First-principles data

Formula	Space group	System	Theory	Remark	Result
perovskite caesium calcium fluoride	-	Ca_i	r2SCAN with HSE06 band edges	-	zero-phonon line (ZPL) for hole capture at q = +1 7.72 eV; lattice relaxation energy for hole capture by the +1 charge state 1.59 eV; mean phonon energy ħω for hole capture at q = +1 31 meV; lower bound on the electron–phonon coupling strength (Huang–Rhys S) for hole capture at defect charge +1 51.0; classical NMP hole-capture barrier (initial charge state +1) 5.92 eV; emission peak energy for radiative hole capture in charge state +1 6.13 eV
SrSc2(SeO3)4	P-1	Mn_Sc, at (0.5, 0.5, 0) on a 1e lattice site	r2SCAN with HSE06 band edges	further charges may be stable	zero-phonon line (ZPL) for hole capture at q = -1 2.84 eV; lattice relaxation energy for hole capture by the -1 charge state 1.39 eV; mean phonon energy ħω for hole capture at q = -1 60 meV; lower bound on the electron–phonon coupling strength (Huang–Rhys S) for hole capture at defect charge -1 23.0; classical NMP hole-capture barrier (initial charge state -1) 0.37 eV; emission peak energy for radiative hole capture in charge state -1 1.44 eV
K2Cd(SeO3)2	R-3m	V_O	r2SCAN with HSE06 band edges	-	zero-phonon energy for electron capture at a centre of charge +1 3.23 eV; lattice relaxation energy for electron capture by the +1 charge state 1.04 eV; avg. phonon energy (e⁻ capture at q = +1) 70 meV; PL band maximum ħω_max for radiative capture of a CBM electron in charge state +1 2.18 eV; emission FWHM at 300 K for electron capture in charge state +1 0.68 eV
ScI3 (scandium(III) iodide)	R-3	Hf_Sc	r2SCAN+rVV10 with HSE06 band edges	further charges may be stable	zero-phonon line (ZPL) for hole capture at q = 0 2.23 eV; lattice relaxation energy for hole capture by the 0 charge state 0.48 eV; mean phonon energy ħω for hole capture at q = 0 20 meV; lower bound on the electron–phonon coupling strength (Huang–Rhys S) for hole capture at defect charge 0 24.4; classical NMP hole-capture barrier (initial charge state 0) 1.61 eV; emission peak energy for radiative hole capture in charge state 0 1.75 eV
LaInGeS4	P21	interstitial H	r2SCAN+rVV10 with HSE06 band edges	-	zero-phonon energy for electron capture at a centre of charge 0 1.25 eV; lattice relaxation energy for electron capture by the 0 charge state 0.94 eV; avg. phonon energy (e⁻ capture at q = 0) 14 meV; lower bound on the Huang–Rhys factor S for electron capture in charge state 0 66.1; classical ΔEb for nonradiative electron capture at charge 0 0.03 eV
TbPtSb	F-43m	O_Sb	r2SCAN with HSE06 band edges	-	zero-phonon energy for electron capture at a centre of charge 0 0.51 eV; lattice relaxation energy for electron capture by the 0 charge state 0.07 eV; PL band maximum ħω_max for radiative capture of a CBM electron in charge state 0 0.43 eV; emission FWHM at 300 K for electron capture in charge state 0 0.15 eV
ZrO2 (zirconium oxide)	Pca2_1	Ni_i	HSE	-	zero-phonon line (ZPL) for hole capture at q = +1 2.84 eV; lattice relaxation energy for hole capture by the +1 charge state 1.35 eV; emission peak energy for radiative hole capture in charge state +1 1.48 eV; PL FWHM (300 K, hole capture, initial charge +1) 0.73 eV
K2SeBr6 (potassium hexabromoselenate(IV))	P4/mnc	V_Br, 8h site at (0.21, 0.3, 0)	r2SCAN+rVV10 with HSE06 band edges	-	zero-phonon energy for electron capture at a centre of charge +1 1.25 eV; classical ΔEb for nonradiative electron capture at charge +1 0.00 eV
AuAsS	Pca21	Br on S's site	r2SCAN+rVV10 with HSE06 band edges	-	zero-phonon line (ZPL) for hole capture at q = 0 0.56 eV; lattice relaxation energy for hole capture by the 0 charge state 0.39 eV; mean phonon energy ħω for hole capture at q = 0 12 meV; lower bound on the electron–phonon coupling strength (Huang–Rhys S) for hole capture at defect charge 0 33.7; classical NMP hole-capture barrier (initial charge state 0) 0.02 eV
Ca(OH)Cl (calcium hydroxide chloride)	P6_3mc	H_i	r2SCAN with HSE06 band edges	-	zero-phonon line (ZPL) for hole capture at q = -1 3.55 eV; lattice relaxation energy for hole capture by the -1 charge state 1.65 eV; mean phonon energy ħω for hole capture at q = -1 54 meV; lower bound on the electron–phonon coupling strength (Huang–Rhys S) for hole capture at defect charge -1 30.7; classical NMP hole-capture barrier (initial charge state -1) 0.55 eV; emission peak energy for radiative hole capture in charge state -1 1.91 eV
monoclinic germanium monophosphide	-	C_P, atomic position 4i: 0.34, 0, 0.32	r2SCAN+rVV10 with HSE06 band edges	-	zero-phonon energy for electron capture at a centre of charge 0 0.80 eV; lattice relaxation energy for electron capture by the 0 charge state 0.17 eV; avg. phonon energy (e⁻ capture at q = 0) 31 meV; lower bound on the Huang–Rhys factor S for electron capture in charge state 0 5.7; classical ΔEb for nonradiative electron capture at charge 0 0.57 eV; PL band maximum ħω_max for radiative capture of a CBM electron in charge state 0 0.63 eV
Ba2GaNbO6	Fm-3m	Dy_Ba	r2SCAN with HSE06 band edges	further charges may be stable	zero-phonon line (ZPL) for hole capture at q = 0 4.02 eV; lattice relaxation energy for hole capture by the 0 charge state 0.94 eV; mean phonon energy ħω for hole capture at q = 0 75 meV; classical NMP hole-capture barrier (initial charge state 0) 2.53 eV; emission peak energy for radiative hole capture in charge state 0 3.08 eV; PL FWHM (300 K, hole capture, initial charge 0) 0.66 eV